Calculations on GdRu2SiP (space group I4mm) with DFT-r2SCAN yield a magnitude of e²qQ/h at the Ru site of 29.4 MHz, a highest nuclear quadrupole resonance frequency of ruthenium of 8.46 MHz, an electric field gradient Vzz at Si of 2.99 ×10²¹ V/m², a ηQ(Si) of 0.00, an electric field gradient Vzz at P of 2.56 ×10²¹ V/m² and a ηQ(P) of 0.00.

Calculations on Ba2SrSn2 (space group P4/mbm) with DFT-r2SCAN yield a magnitude of e²qQ/h at the Sr site of 52.2 MHz, a highest nuclear quadrupole resonance frequency of strontium of 8.69 MHz, an electric field gradient Vzz at Sn of 10.3 ×10²¹ V/m² and a ηQ(Sn) of 0.60.

Calculations on BaPd₂In₂ (space group No. 139) with DFT-r2SCAN yield a magnitude of e²qQ/h at the Pd site of 115 MHz, a highest nuclear quadrupole resonance frequency of palladium of 34.4 MHz, an electric field gradient Vzz at In of 3.27 ×10²¹ V/m², a ηQ(In) of 0.00, a magnitude of e²qQ/h at the In site of 61.0 MHz and a highest nuclear quadrupole resonance frequency of indium of 10.2 MHz.

Calculations on MgCu₃Al₂ (space group No. 123) with DFT-r2SCAN yield a magnitude of e²qQ/h at the Al site of 0.847 MHz and a highest nuclear quadrupole resonance frequency of aluminum of 0.254 MHz.

Calculations on HfZr₂Ni₄Bi₂Sb₂ (space group No. 121) with DFT-r2SCAN yield a magnitude of e²qQ/h at the Sb site of 87.6 MHz and a highest nuclear quadrupole resonance frequency of antimony of 23.4 MHz.

With DFT-r2SCAN, we obtain for dialuminum trisulfide (space group No. 167) a magnitude of e²qQ/h at the S site of 7.24 MHz and a highest nuclear quadrupole resonance frequency of sulfur of 3.77 MHz.

Calculations on NbCrP (space group P-62m) with DFT-r2SCAN yield a magnitude of e²qQ/h at the Cr site of 2.85 MHz and a highest nuclear quadrupole resonance frequency of chromium of 1.45 MHz.

Calculations on LiMnInCl₆ (space group No. 102) with r2SCAN+U yield a magnitude of e²qQ/h at the Mn site of 12.1 MHz, a highest nuclear quadrupole resonance frequency of manganese of 3.44 MHz, an electric field gradient Vzz at In of 3.71 ×10²¹ V/m², a ηQ(In) of 0.86, a magnitude of e²qQ/h at the In site of 69.2 MHz and a highest nuclear quadrupole resonance frequency of indium of 10.8 MHz.

With r2SCAN+rVV10, we obtain for BiScSe₃ (space group No. 11) a magnitude of e²qQ/h at the Sc site of 3.04 MHz and a highest nuclear quadrupole resonance frequency of scandium of 0.607 MHz.

Calculations on La₂Pt₂Ga (space group No. 15) with DFT-r2SCAN yield a magnitude of e²qQ/h at the Ga site of 4.74 MHz and a highest nuclear quadrupole resonance frequency of gallium of 2.52 MHz.

With r2SCAN+U, we obtain for RbCr₃F₉ (space group No. 191) a magnitude of e²qQ/h at the Cr site of 18.1 MHz and a highest nuclear quadrupole resonance frequency of chromium of 9.18 MHz.

With DFT-r2SCAN, we obtain for Y₃CoGa₃Ge₂ (space group No. 189) a magnitude of e²qQ/h at the Ge site of 55.9 MHz and a highest nuclear quadrupole resonance frequency of germanium of 9.31 MHz.